First-principles data

With r2SCAN + spin-orbit coupling, we obtain for Sr3Tl2Br8 [C2/m] a valence spin splitting of 0.00 meV, a valence spin splitting coefficient α of 0.00 eV Å, a conduction spin splitting of 0.00 meV and a conduction spin splitting coefficient α of 0.00 eV Å.
Calculations on Be2NaK3F8 [P-3m1] with r2SCAN + spin-orbit coupling yield a valence spin splitting of 0.00 meV, a valence spin splitting coefficient α of 0.00 eV Å, a conduction spin splitting of 0.00 meV and a conduction spin splitting coefficient α of 0.00 eV Å.